PBEsol gives SrNi2O3 (space group Cmmm) a V/N of 12.7 Å^3/atom.
HSE06 gives Rb2TcO4 (space group Pnma) a calculated E_gap of 1.53 eV.
r2SCAN predicts that VPd7 (space group I4/mmm) has a Fermi-level density of states of 1.09 per eV per atom.
r2SCAN gives WCo2Zn (space group P4/mmm) (-1.6% biaxial strain in the (001) plane) a calculated E_gap of 0.00 eV.
r2SCAN gives D022 VNi3 a bare Drude plasma energy of 3.91 eV, a lowest plasmon frequency of 6.53 eV, a solar absorptivity of the opaque material of 34 %, a luminous transmittance of a 10 nm thick film of 6 %, a hyperbolic bandwidth of 0.00 eV and an average interband dielectric loss factor ε″ over the 800–2500 nm band of 38.
MVS gives Ge substituting for Al in Hf3Ti3Al2 (space group Pmmm) (1 in 8) a density of states within about 0.4 eV of the Fermi energy of 1.002 states/eV per atom.
r²SCAN+U predicts that Pu2ClF6 (space group Immm) has an optical dielectric constant (real part, 633 nm) of 3.5 and an Im(ε) at 633 nm of 0.25.
TASK predicts that CsICl6 (space group R-3) ((0001)-plane biaxial strain: -4.5%) has a calculated E_gap of 3.19 eV.
r2SCAN gives crystalline Nb3MoC4 on amorphous ZrO2 with 4.5 O/nm² between them (remark: a learned potential made the glass) a work function Φ of the detached electrode of 5.216 eV.
DD-RSH-CAM predicts that Cd3ZnS4 (space group R3m) has a calculated smallest direct gap of 2.904 eV.
Experimentally, KFeBP2O8(OH) (triclinic, P-1) has a density of 3.031 g/cm³ (single crystal, calculated from X-ray cell). r²SCAN+U predicts that KFeBP2O8(OH) (space group P21/c) has a hull distance of 0.0 meV per atom and a ρ of 2.86 g/cm³.
r²SCAN+rVV10 gives the YRhO3(1 2 0) surface (space group Pnma) an E_surf of 2.38 J m-2.
r2SCAN predicts that Ni2ZrSb (space group P6_3/mmc) has an optical dielectric constant (real part, 633 nm) of 8.0 and an Im(ε) at 633 nm of 18.
r²SCAN+rVV10 predicts that InTaOI4 (space group C2) has a hull distance of 44 meV per atom, an E_coh per atom of 3.86 eV/atom, a ρ of 6.18 g/cm³ and an E_form (SOC) of -1.039 eV/atom.
r2SCAN predicts that AcPtSnO6 (space group P-31c) has a distance between the nearest platinum and oxygen atoms of 1.98 Å, a distance between the nearest tin and oxygen atoms of 2.07 Å and a distance between the nearest actinium and oxygen atoms of 2.53 Å.
r2SCAN predicts that RbInMo2O8 (space group P-3m1) (remark: has imaginary modes) has a most negative vibrational frequency of the lattice of -23 1/cm and a phonon cutoff frequency of 990 1/cm.
HSE06+SOC predicts that AsSe2 (space group C2) has an undoped Seebeck coefficient at 900 K of 242 μV K⁻¹.
r²SCAN with HSE06 band edges gives substitutional N on the S site (N(S)) in LaBiCu2O2S2 (space group P4mm) (1a (0, 0, 0.51)) a transition level ε(0/+) measured from the VBM of 0.50 eV, a transition level ε(0/+) measured down from the CBM of 0.92 eV, a transition level ε(-/0) measured from the VBM of 0.70 eV and a transition level ε(-/0) measured down from the CBM of 0.72 eV.
r²SCAN+rVV10 shifted to the HSE06 gap gives Sr4BiNTe (space group I4mm) a static refractive index n(0) of 2.60, a high-frequency dielectric constant ε∞ of 6.77, a n at 589 nm of 3.09, a long-wavelength birefringence of 0.058, a double refraction for 589 nm light of 0.286 and a threshold energy for direct absorption of 1 per micrometer of 1.95 eV.
PET-OMAD-S (machine-learned potential) gives BaZn2AsSb (space group P4/nmm) (remark: without LO-TO splitting) a highest phonon wavenumber at q = 0 (without LO–TO splitting) of 171 1/cm.
r2SCAN predicts that YCo2P2 (space group I4/mmm) has a shear modulus G of 110 GPa, a Young's modulus of 267 GPa, a Poisson ratio (ν) of 0.21, a ρ of 6.50 g/cm³, a bulk modulus of elasticity of 155 GPa and an AU of 0.14.
r2SCAN predicts that YPtGe2 (space group Immm) has a CIE L* of 75, a CIELAB a* of 0.00, a b* coordinate in CIELAB colour space of 1 and a CIELAB chroma C* of 1.
r2SCAN predicts that the HoNiAl(21-30) surface (space group P-62m) (without spin polarization) has an E_surf of 1.58 J m-2.
r2SCAN gives HfIn5Pt4 (space group C2/m) a bulk modulus B0 of 131 GPa.
EAM (force field) predicts that MoNi5 (space group P-62m) has a bulk modulus B0 of 151 GPa.
r2SCAN predicts that Sc2ZrZn (space group Imm2) has a bare Drude plasma energy of 3.27 eV, an unscreened plasma energy (minimum over polarisation directions) of 2.64 eV, a lowest plasmon frequency of 14.05 eV, a solar absorptivity of the opaque material of 43 %, a luminous transmittance of a 10 nm thick film of 22 % and a hyperbolic bandwidth of 0.00 eV.
r²SCAN+U gives Zn2CoTeO6 (space group C2/c) a min. optical phonon freq. (Γ point) of 86 1/cm.
r²SCAN+SOC gives n-type carriers in YAgMgTe3 (space group P2_1/m) (remark: The undoped crystal's own electrons and holes change the coefficient by 10 μV/K or more up to 10¹⁹ per cm³ at 900 K, and the second set's often at heavier doping and lower temperature too. Those values hang on the gap, and on giving electrons and holes the same relaxation time. r2SCAN usually makes a gap too narrow. HSE06 gives these bands a gap of 0.89 eV) an absolute Seebeck coefficient S(T = 900 K) at doping level N = 1e+18 cm⁻³ of -289 μV K⁻¹, an absolute Seebeck coefficient S(T = 900 K) at doping level N = 1e+19 cm⁻³ of -333 μV K⁻¹ and an absolute Seebeck coefficient S(T = 900 K) at doping level N = 1e+20 cm⁻³ of -156 μV K⁻¹.
r²SCAN+rVV10 predicts that BaTm2Se4 (space group Pnma) (temp. 300 K) has a median mean free path Λ of thermal energy carriers of 29 nm, a median heat-carrier speed of 1.9 km s⁻¹ and a median τ of heat-carrying phonons of 14 ps.
PET-OMat-S (machine-learned potential) gives Pt5Cu (space group P-62m) a lowest zone-centre optic mode frequency (negative when imaginary) of 50.21 1/cm.
r2SCAN predicts that a neutral La vacancy (V(La)) in La2Pd2Cu (space group Immm) (supercell size: 40 atoms) has an average outward displacement of the defect's nearest neighbors of -0.076 Å and a largest atomic shift in the host crystal of 0.479 Å.
r²SCAN+U gives Bi5Fe2O12 (space group C2/m) a bulk modulus B0 of 132 GPa.